We ran r2SCAN on AgCu₃Ba₄ in Pmm2, #25 and found that its electronic density of states at the Fermi level N(EF) is 0.74 per eV per atom.
When GaAg₂SrS₄ in I4̄2m, #121 is calculated with r2SCAN, the electronic density of states at the Fermi level N(EF) is 0.42 per eV per atom.
When NiTi₂N in Cmcm, #63 is calculated with r2SCAN, the electronic density of states at the Fermi level N(EF) is 0.81 per eV per atom.
When NiSi₂P₃ in Imm2, #44 is calculated with r2SCAN, the electronic density of states at the Fermi level N(EF) is 0.21 per eV per atom.
We ran r2SCAN on Ta6V3Ni3C2 in Imm2 and found that its electronic density of states at the Fermi level N(EF) is 0.71 per eV per atom.
We ran r2SCAN on Ba3Pt2O7 in Cc and found that its electronic density of states at the Fermi level N(EF) is 0.23 per eV per atom.
When La₈SbP₃Te₄ in R3̄m, #166 is calculated with r2SCAN+rVV10, the electronic density of states at the Fermi level N(EF) is 0.41 per eV per atom.
When InAu₉Ag₂ in P4/mmm, #123 is calculated with r2SCAN, the electronic density of states at the Fermi level N(EF) is 0.28 per eV per atom.